First-principles data

Q: What does TASK give for AgCdPS4 [I-4, tetragonal] (constrained to the NaCdPS4 lattice)?
A: The electron effective mass m* is 0.32 m_0.